Calculated properties

Calculations on monoclinic CoNi3Si4 [Pm, monoclinic] with r²SCAN yield a unit cell volume of 94.32 Å³ and a number of atoms in the cell of 8.

With PET-OMat-S (machine-learned potential), we obtain for rhombohedral Hf3Al4B2 [R32, rhombohedral] a volume of the unit cell (hexagonal axes, Z = 3) of 413.7 Å³ and a volume per atom of 15.32 Å³.

Calculations on orthorhombic HgCd2SeS2 [Cmc2_1, orthorhombic] with r²SCAN+rVV10 yield a unit cell volume (24 atoms) of 631.0 Å³ and a volume per atom of 26.29 Å³.

Calculations on orthorhombic In2TeO [Ima2, orthorhombic] with GGA-PBE yield a volume of the unit cell (Z = 4) of 493.8 Å³.

Calculations on rhombohedral FeCo4Ni2 [R3m, rhombohedral] with GGA-PBEsol yield a conventional cell volume (hexagonal axes) of 220.6 Å³ and a number of atoms in the cell of 21.

With PBEsol+D3(BJ), we obtain for Na3GaH6 [Fm-3m] a conventional cell volume of 445.4 Å³ and a number of formula units Z of 4.

With HSE, we obtain for CuAlTe2 [I-42d] a cell volume V of 442.7 Å³ and a number of formula units Z of 4.

With HSE, we obtain for tetragonal Au4Sn [I4/m, tetragonal] a cell volume (10 atoms) of 185.8 Å³.